Simulation summary

orthorhombic Br₂InNa (space group Cmcm, #63)
functional: r2SCAN+rVV10
Fröhlich coupling α of the electrons: 2.78
binding of the electrons' large polaron: 49.1 meV
binding of the holes' large polaron: 47.5 meV
mean energy of the longitudinal polar phonons: 17 meV
static permittivity behind the polarons: 23.9